First-principles data

Q: What does HSE06 give for a thin (10-10)-oriented layer of WCr₂ (about 8 Å thick, with V for the outermost Cr)?
A: The calculated energy gap is 0.00 eV.

Q: What does r2SCAN give for AlAs₃O₉ (Cc) (remark: signs depend on the cell's orientation)?
A: The r11 Pockels coefficient is 1.08 pm/V, the r42 Pockels coefficient is 0.92 pm/V, the r23 Pockels coefficient is 0.89 pm/V, the r13 Pockels coefficient is -0.54 pm/V, the r33 Pockels coefficient is -0.38 pm/V and the r31 Pockels coefficient is -0.32 pm/V.

Task: estimate the r2SCAN result for Hf₃ZnSi₃ (C2/m).
Answer: compression modulus 151 GPa

Task: estimate the PBEsol+DMFT at 600 K with a fixed double counting, paramagnetic result for CrRu (P6₃/mmc).
Answer: gap in the paramagnetic DMFT spectral function 0.0 eV, DFT+DMFT mass enhancement factor 1.22, γ per formula unit (DMFT) 5.2 mJ/(mol K²), DMFT instantaneous local magnetic moment 1.947 μ_B and DMFT persistent local moment 0.18 μ_B